DFT results

At the r2SCAN with HSE06 band edges level, Mn on Ca's site in Ba2CaC6O6N6 (space group R-3) (remark: further charges may be stable) shows a no. of unpaired e⁻ (charge +2) of 3, a no. of unpaired e⁻ (charge +1) of 4 and a no. of unpaired e⁻ (charge 0) of 5.